Simulation summary

In3PAs2 in I-4m2 by DFT-PBEsol -> unit cell volume (12 atoms) 326.8 Å³, volume per atom 27.24 Å³
RbTaSI4 in C2 by r2SCAN+D3(BJ)+SOC -> unit cell volume (14 atoms) 522.7 Å³
AgAl6 in R-3 by DFT (LDA) -> unit cell volume (hexagonal axes) 334.7 Å³, number of atoms in the cell 21
SrLaAlHfO6 in R3 by DFT-r2SCAN -> unit cell volume (hexagonal axes, 30 atoms) 366.9 Å³, volume per atom 12.23 Å³